Calculated properties

crystal	space group	method	result
Li2CoCrS4	C2/m	r²SCAN	separation of the two highest valence bands in the VBM spin channel 0.01 eV
Cs2MoI2Cl4	I4/mmm	r2SCAN+U+rVV10	separation of the two highest valence bands in the VBM spin channel 0.00 eV
Cs2UOCl5	I4mm	r2SCAN+U	separation of the two highest valence bands in the VBM spin channel 1.16 eV; absolute VBM↑–VBM↓ separation 1.07 eV
TiNbO4	Cm	r2SCAN+U	separation of the two highest valence bands in the VBM spin channel 0.11 eV
Cs2PuBr4Cl2	C2/m, No. 12	r2SCAN+rVV10	separation of the two highest valence bands in the VBM spin channel 0.04 eV
Fr2MnCl4	I4/mmm, No. 139	r2SCAN+U+rVV10	separation of the two highest valence bands in the VBM spin channel 0.26 eV
MgSnVCl6	P-31c, No. 163	r2SCAN+U	separation of the two highest valence bands in the VBM spin channel 0.00 eV
CsNpSe2F	P21/m, No. 11	r2SCAN+rVV10	separation of the two highest valence bands in the VBM spin channel 0.23 eV
La8Cu7O19	C2/c, No. 15	r²SCAN	separation of the two highest valence bands in the VBM spin channel 0.00 eV
FrCmTe4	P4/nbm, No. 125	r2SCAN+rVV10	separation of the two highest valence bands in the VBM spin channel 0.57 eV
Ba2AlUS6	Fm-3m	r²SCAN	separation of the two highest valence bands in the VBM spin channel 0.00 eV
Fr2AgCuF6	I4/mmm, No. 139	r²SCAN	separation of the two highest valence bands in the VBM spin channel 0.14 eV
spinel MnIn2O4	-	r2SCAN+U	separation of the two highest valence bands in the VBM spin channel 0.00 eV
Ca2MgIrO6	P21/c, No. 14	r²SCAN	separation of the two highest valence bands in the VBM spin channel 0.16 eV
(NO2)RhF6	P2/m, No. 10	r2SCAN+rVV10	separation of the two highest valence bands in the VBM spin channel 0.46 eV
CdMn2SnCl8	P2/m, No. 10	r2SCAN+U+rVV10	separation of the two highest valence bands in the VBM spin channel 0.14 eV
MgFe2Cl8	C2/m, No. 12	r2SCAN+U+rVV10	separation of the two highest valence bands in the VBM spin channel 0.00 eV
NaCr3O8	C2/m, No. 12	r2SCAN+U	separation of the two highest valence bands in the VBM spin channel 0.06 eV
RbNaMoF6	P-31c, No. 163	r2SCAN+U	separation of the two highest valence bands in the VBM spin channel 0.00 eV
K4PtO4	C2/m, No. 12	r²SCAN	separation of the two highest valence bands in the VBM spin channel 0.22 eV
Rb2OsBrCl6	P-1	r2SCAN+rVV10	separation of the two highest valence bands in the VBM spin channel 0.04 eV
MnCrNbO6	P42nm, No. 102	r2SCAN+U	separation of the two highest valence bands in the VBM spin channel 0.00 eV
BaCdPuO5	C2/c, No. 15	r²SCAN	separation of the two highest valence bands in the VBM spin channel 0.02 eV